Simulation summary

- AlV₂O₄ in P4₁22, #91: r2SCAN+U energy of the lowest non-altermagnetic order relative to the lowest altermagnetic order -1.4 meV per magnetic atom